Simulation summary

Q: What does DFT (r2SCAN) give for SrRuRhB2 in I-4m2, tetragonal?
A: The ρλ along the worst axis is 62.9 ×10⁻¹⁶ Ω m².

Q: What does DFT (r2SCAN) give for TiNi2Ir in P4/mmm, tetragonal?
A: The ρλ along the worst axis is 16.8 ×10⁻¹⁶ Ω m² and the current spin polarisation P is -13 %.

Task: estimate the DFT (r2SCAN) result for LaIr2Al5 in Immm, orthorhombic.
Answer: ρλ along the worst axis 21.5 ×10⁻¹⁶ Ω m²

Task: estimate the DFT (r2SCAN) result for Ca2InGa2 in Cmmm, orthorhombic.
Answer: ρλ along the worst axis 16.3 ×10⁻¹⁶ Ω m²

Task: estimate the DFT (r2SCAN) result for Ba2Cu2Sn in C2/c, monoclinic.
Answer: ρλ along the worst axis 411 ×10⁻¹⁶ Ω m²

Q: What does DFT (r2SCAN) give for Ba2MnPt4Ga3 in P-4m2, tetragonal?
A: The ρλ along the worst axis is 27.6 ×10⁻¹⁶ Ω m².

Q: What does DFT (r2SCAN) give for Zr2Rh in Cmcm, orthorhombic?
A: The ρλ along the worst axis is 28.5 ×10⁻¹⁶ Ω m² and the current spin polarisation P is -2 %.

Task: estimate the r2SCAN+rVV10 result for Y8SiTe4S3 in R-3m, rhombohedral.
Answer: ρλ along the worst axis 56.0 ×10⁻¹⁶ Ω m²

Q: What does DFT (r2SCAN) give for Ni2SbTe in P-6m2, hexagonal?
A: The ρλ along the worst axis is 11.2 ×10⁻¹⁶ Ω m².

Q: What does DFT (r2SCAN) give for Ti5Co4Au in P4/mmm?
A: The ρλ along the worst axis is 24.3 ×10⁻¹⁶ Ω m² and the current spin polarisation P is 50 %.

Q: What does DFT (r2SCAN) give for RbMnRuAs2 in I-4m2, tetragonal?
A: The ρλ along the worst axis is 99.6 ×10⁻¹⁶ Ω m² and the current spin polarisation P is -23 %.

Q: What does DFT (r2SCAN) give for Sr2PtCu3Sb4 in P-4m2?
A: The ρλ along the worst axis is 32.8 ×10⁻¹⁶ Ω m².